Calculated properties

With r²SCAN+rVV10, we obtain for Cs2ThCl6 (P-3m1) a formation energy of -2.56 eV/atom. Experiment gives it a formation enthalpy of -508.7 kcal/mol (298 K, solution calorimetry).
Calculations on cubic CaPd3V4O12 (Im-3) with r²SCAN yield a formation energy of -2.05 eV/atom.
Calculations on hexagonal Sm3ZrSb5 (P6_3/mcm) with r²SCAN yield a formation energy of -1.09 eV/atom.
With DFT-LDA, we obtain for tetragonal NaAlSi (P4/nmm) a formation energy of -0.11 eV/atom.
With r²SCAN, we obtain for trigonal LaInO2 (P-3m1) a formation energy of -2.48 eV/atom.
Calculations on tetragonal SrCa2Ge2O7 (I4/mmm) with r²SCAN yield a formation energy of -2.60 eV/atom.
Calculations on orthorhombic Sr2PdO3 (Immm) with DFT-LDA (remark: doubtful: it includes the strain energy of another functional's geometry) yield a formation energy of -2.38 eV/atom.
Calculations on hexagonal TaV6Sn2Ge4 (P6/mmm) with r²SCAN yield a formation energy of -0.28 eV/atom.